r²SCAN predicts that W2ReOs4SiB2 (space group P4/mbm, no. 127) has a magnetization M of 0.00 μB per atom.
r²SCAN gives TlVO2(SeO3) (space group Pna2_1, no. 33) a magnetization M of 0.00 μB per atom.
r²SCAN gives CaTa2O6 (space group P-3) a magnetization M of 0.00 μB per atom.
r²SCAN gives KCuNi2S4 (space group I-4m2, no. 119) a magnetization M of 0.00 μB per atom.
r2SCAN+rVV10 predicts that Cu2Au7HgAlO2 (space group P3m1, no. 156) has a magnetization M of 0.00 μB per atom.
r²SCAN predicts that Tl4ZnB4O9 (space group C2, no. 5) has a magnetization M of 0.00 μB per atom.
r²SCAN gives Tc2NiBe3 (space group P6_3/mmc, no. 194) a magnetization M of 0.00 μB per atom.
r2SCAN+rVV10 predicts that ThTe2I2 (space group C2/m, no. 12) has a magnetization M of 0.00 μB per atom.